DFT results

* Y3MgZn2 (#123): r2SCAN meta-GGA magnetisation 0.019 T, spin polarisation at Fermi level -3 %